Bi25FeO39 (R3) by r2SCAN+U -> total magnetic moment 5.00 μB per formula unit
ruthenium diantimonide (RuSb2) (Pa-3) by r2SCAN -> total magnetic moment 0.00 μB/formula unit